We ran r2SCAN+U+rVV10 on GeTaMoO6 (P42nm) and found that its net moment is 0.00 μB per formula unit.
When Ce2PH4 (R-3m) is calculated with DFT-r2SCAN, the magnetic moment is 0.00 μB/formula unit.